| formula | space group | method | n<sub>max</sub> − n<sub>min</sub> | refractive index n | measured |
|---|---|---|---|---|---|
| KIO2F2 | P21 | r²SCAN, of the electrons alone, at long wavelengths | 0.095 | 1.653 | KIO2F2 (Pca21): refractive index 1.554 (at 1064 nm, least principal value) |